{"compound": "GaNiO₃", "space_group": "P-1, No. 2", "method": "G₀W₀@HSE06", "spin-conserving Eg^dir (G0W0/HSE06) [eV]": 2.54, "CBM exchange splitting (G0W0, HSE06 starting point) [eV]": 0.00, "HSE06+G0W0 band gap [eV]": 2.52, "energy separation between spin-up and spin-down valence band maxima from one-shot GW on HSE06 [eV]": 0.00}